First-principles data

- AlHSe$_2$ (#28): r2SCAN+rVV10 b-axis electron effective mass 0.47 m0, electron effective mass along a 1.1 m0, c-axis electron effective mass 1.5 m0
- WCo (R-3m), (10-10) surface, 6.2 Å film: r2SCAN average nearest-neighbor distance ⟨d$_{NN}$⟩ 2.441 Å, distance between the top and bottom atomic planes of the slab 4.643 Å, min. internuclear distance 2.382 Å
- Sr2Ca3O5 (Pmmn): r2SCAN total magnetic moment per atom 0.00 μ_B/atom
- AsMnNb (#62): r2SCAN T$_{MF}$ 912 K, width of the magnon spectrum 257 meV, maximum magnon velocity 44 km/s
- Ca$_2$Ge$_3$MnRh$_4$ (#115): r2SCAN Fermi-level DOS projected onto Ca 3d orbitals (per eV per Ca atom) 0.25, Fermi-level DOS projected onto Mn 3d orbitals (per eV per Mn atom) 0.24, Fermi-level DOS projected onto Rh 4d orbitals (per eV per Rh atom) 0.35, Fermi-level DOS projected onto Ge 4s orbitals (per eV per Ge atom) 0.053, Fermi-level DOS projected onto Ge 4p orbitals (per eV per Ge atom) 0.34
- VS3 (P-1), +1.5% shear strain between [100] and [010]: rVV10 theoretical energy gap 0.00 eV
- CuPtTe$_4$ (#10): r2SCAN+rVV10 Cu 3d orbital occupancy per atom 9.7, centre of gravity of the occupied Cu 3d states with respect to the Fermi energy -3.33 eV, Pt 5d orbital occupancy per atom 8.8, centre of gravity of the occupied Pt 5d states with respect to the Fermi energy -4.16 eV, Te 5s orbital occupancy per atom 1.9, centre of gravity of the occupied Te 5s states with respect to the Fermi energy -11.71 eV
- AmCO$_5$Rb (#194): r2SCAN absolute local spin moment on Am including SOC 3.28 Bohr magnetons
- C$_{17}$H$_{17}$ClN$_2$O (#2): r2SCAN+rVV10 energy above the hull (EAH) 184 meV atom⁻¹, E$_{coh}$ per atom 4.97 eV atom⁻¹, density 1.39 g cm⁻³
- C$_{19}$H$_{17}$BrO$_2$ (#2): r2SCAN+rVV10 energy above the hull (EAH) 188 meV atom⁻¹, E$_{coh}$ per atom 5.06 eV atom⁻¹, density 1.56 g cm⁻³
- ZnSb$_{1.5}$Ta$_{0.5}$O$_6$ (#136), random-alloy phase: HSE06 theoretical energy gap 3.40 eV
- SrCaAg2F6 (P21/c): r2SCAN b-axis electron effective mass 0.54 m0, m$_e$* (14° from [10−1]) 0.56 m0, m$_e$* (22° from [101]) 0.57 m0
- Bi$_2$SrZn (#139), hole carriers: r2SCAN + SOC (remark: The undoped crystal's own electrons and holes change the coefficient by 10 μV/K or more up to 10²⁰ per cm³ at 300 K, up to 10²¹ at 600 K and up to 10²¹ at 900 K, and the second set's often at heavier doping and lower temperature too. Those values, of which some even have their sign reversed, hang on the overlap, and on giving electrons and holes the same relaxation time. r2SCAN can close a real gap. HSE06 gives these bands no gap) Seebeck coefficient at 300 K and a carrier concentration of 1e+18 cm⁻³ -33 μV/K, Seebeck coefficient at 300 K and a carrier concentration of 1e+19 cm⁻³ -30 μV/K, Seebeck coefficient at 300 K and a carrier concentration of 1e+20 cm⁻³ -6 μV/K, Seebeck coefficient at 300 K and a carrier concentration of 1e+21 cm⁻³ 31 μV/K
- CaF$_9$K$_3$Mg$_2$ (#164): r2SCAN energy above the hull (EAH) 14 meV atom⁻¹, E$_{coh}$ per atom 4.68 eV atom⁻¹, density 2.99 g cm⁻³
- PaCl5 (C2/c), (110) surface, ending in Cl over Cl and Cl: r2SCAN+rVV10 outward displacement of the outermost Cl atoms relative to the slab centre 0.02 Å
- cristobalite-like germanium diselenide (#122), $\mathrm{Sb_{Ge}}$, at the chemical potential limit most favorable to the defect: r2SCAN+rVV10 with HSE06 band edges defect formation energy at mid-gap 1.00 eV
- CaBi2(O2)(PO4)2 (Fdd2): r2SCAN energy above the hull (EAH) 125 meV atom⁻¹, E$_{coh}$ per atom 4.85 eV atom⁻¹, density 5.25 g cm⁻³, energy of formation including the spin-orbit interaction -1.990 eV atom⁻¹
- MgO$_9$P$_3$ (#9): r2SCAN and HSE06 (remark: signs depend on the cell's orientation) d31 coefficient -2.3 pC/N, d32 coefficient -7.6 pC/N, d33 coefficient 3.1 pC/N, d35 coefficient 3.0 pC/N
- SiW (#129): PET-OMAD-S (machine-learned potential) lowest optical phonon frequency at Γ (imaginary shown as negative) 162.6 1/cm
- corundum-type Al$_2$O$_3$(01−12)–Ni(111) interface: r2SCAN+rVV10 with HSE06 band edges n-type Schottky barrier 4.29 eV; vs expt.: Ni on Al2O3 (amorphous): Schottky barrier for electrons = 3.5 eV (ALD film on (100) Si, not crystallized, internal photoemission)
- GaNb4S8 (F-43m), neutral S vacancy, site 16e at 0.13 0.13 0.13, S-rich: r2SCAN energy of formation 3.04 eV
- LaY (01-12) (#160): r2SCAN surface energy σ 0.87 J/m^2
- Cu$_4$P$_{11}$Si (#81): r2SCAN total magnetic moment per atom 0.00 μ_B/atom
- CuMnTi$_2$ (#225): r2SCAN bulk modulus 172 GPa
- Y6InGe2Te3 (C2/m): r2SCAN+rVV10 magnitude of e²qQ/h at the Ge site 4.74 MHz, highest ν$_{NQR}$(Ge) 0.737 MHz
- hexagonal Ti(0001)/tetragonal SrO$_2$(001) contact: r2SCAN+rVV10 with HSE06 band edges (remark: this method failed a lab check: a barrier's change between two metals on one substrate) n-type Schottky barrier 1.58 eV, p-type Schottky barrier 3.13 eV
- AuGa$_2$Pd$_2$ (#127): r2SCAN unscreened plasma frequency 5.53 eV, r.m.s. Fermi speed 7.83 ×10⁵ m/s, ρ·λ 13.5 ×10⁻¹⁶ Ω m², smallest principal plasma frequency 5.31 eV, largest principal value of ω$_p$ 5.94 eV, figure of merit ρλ along the optimal transport axis 10.9 ×10⁻¹⁶ Ω m²
- CoCu (P3m1): r2SCAN bulk modulus 186 GPa
- O$_4$TaW, film, in (100) orientation,, thickness ≈ 8 Å, indexed as {001} in the underlying tetragonal cell: r2SCAN near-Fermi-level density of states (DOS, window half-width ≈ 0.2 eV) 0.311 states/eV per atom
- Ba$_2$BiO$_6$Os (#148): r2SCAN shifted to the HSE06 gap n(E ⊥ c) at 589 nm 2.60, refractive index n in the crystallographic c direction at λ = 589 nm 2.59
- Pt7Sn (Fm-3m): r2SCAN lattice parameter along the a axis 7.974 Å, density 19.44 g cm⁻³, average nearest-neighbor distance ⟨d$_{NN}$⟩ 2.819 Å
- La$_2$Sb$_4$Zn (#115): r2SCAN+rVV10 reflectance at a wavelength of 450 nm 45 %, reflectance at a wavelength of 550 nm 45 %, reflectance at a wavelength of 633 nm 41 %, reflectance at a wavelength of 650 nm 40 %